Simulation summary

## monoclinic Ba$_6$OSe$_3$S$_2$ (C2/m)
r2SCAN+rVV10 results
ΔE$_{hull}$: 81 meV/atom
cohesive energy: 4.94 eV atom⁻¹
crystal density: 4.90 g/cm3

## tetragonal francium gallium oxide (FrGaO$_2$) (I$\bar{4}$2d), -3.6% equibiaxial strain in (001)
PBEsol results
remark: without LO-TO splitting
highest optical phonon frequency at Γ: 809 cm⁻¹

## CaThBr6 (Pmma)
r2SCAN+rVV10 results
hole mass along the a-axis: 0.64 mₑ
b-axis hole mass m$_h$,b: 2.4 mₑ
c-axis hole effective mass: 46 mₑ

## orthorhombic lutetium cobalt germanide (LuCo$_2$Ge$_2$) (Fmmm)
HISS results
V/N: 14.8 A^3/atom

## Hf3Mo2Pt (P-3m1)
r2SCAN results
Re(ε) at 633 nm: -4.7
imaginary part of the dielectric function at 633 nm: 28

## orthorhombic Zr$_2$Ni$_5$Ir intermetallic (Pbam)
r2SCAN results
ε$_2$ at 3 eV excluding the intraband (Drude) term: 28
ε$_2$ at 5 eV excluding the intraband (Drude) term: 9.9

## nordenskiöldine (CaSn(BO$_3$)$_2$), antisite tin on the calcium sublattice (Sn$_{Ca}$), defect formation energy minimized over growth conditions
r2SCAN with HSE06 band edges results
remark: further charges may be stable
energy of defect formation with the Fermi level at the gap centre: 0.76 eV

## hexagonal NbCo$_5$ intermetallic (P$\bar{6}$2m)
r2SCAN results
remark: doubtful
modulus of rigidity (Hill average): 70.24 GPa
modulus of elasticity (Hill average): 188.9 GPa
elastic stiffness constant C$_{11}$: 310.8 GPa
elastic stiffness constant C$_{12}$: 205.4 GPa
elastic stiffness constant C$_{13}$: 116.3 GPa
elastic stiffness constant C$_{33}$: 336.9 GPa

## monoclinic calcium bismuth oxide (CaBi$_2$O$_4$) (C2/m), 600 K
r2SCAN+rVV10 results
v$_{median}$ of heat carriers along the axis of largest κ: 2.0 km s⁻¹
median τ$_{ph}$ (heat carriers, highest-κ direction): 2.2 ps

## monoclinic RbK₂CuF₈ (P2/m)
r2SCAN shifted to the HSE06 gap results
n (λ = 589 nm, E nearly ⊥ ab): 1.67
refractive index at 589 nm in a direction 7° from the b axis: 1.68
real part of the refractive index at 589 nm with the electric field 3° off the a axis: 1.77

## Fe$_{58}$B$_{35}$W$_7$ metallic glass
r2SCAN results
remark: a learned potential made the glass
specific heat capacity in the harmonic approximation at 500 K: 0.465 J/(g K)
specific heat capacity in the harmonic approximation at 600 K: 0.477 J/(g K)

## tetragonal thallium copper fluoride (Tl$_3$CuF$_6$) (I4/mmm)
r2SCAN+U results
ΔE$_{hull}$: 79 meV/atom
crystal density: 7.89 g/cm3
ΔH$_f$ (incl. SOC): -1.834 eV atom⁻¹

## orthorhombic BaZnOS(010)/tetragonal HgI$_2$(001) junction
r2SCAN+rVV10 with HSE06 band edges results
valence band step from HgI$_2$ to BaZnOS: 0.14 eV
conduction band step from HgI$_2$ to BaZnOS: 1.75 eV

## monoclinic LiBeBO$_3$ (P2$_1$/c)
PBE0 results
magnetic moment per atom: 0.00 Bohr magnetons per atom

## orthorhombic CaHAsO$_4$·H$_2$O (Pbcn), silicon-on-arsenic substitution (Si$_{As}$)
r2SCAN+rVV10 with HSE06 band edges results
remark: further charges may be stable
acceptor ionization energy (0/−1): 1.55 eV
acceptor level (0/−1) below E$_c$: 4.73 eV

## Ra3HgTa2O9 (P-3m1)
r2SCAN results
ΔE$_{hull}$: 0.0 meV/atom
cohesive energy: 5.92 eV atom⁻¹
crystal density: 10 g/cm3
ΔH$_f$ (incl. SOC): -2.825 eV atom⁻¹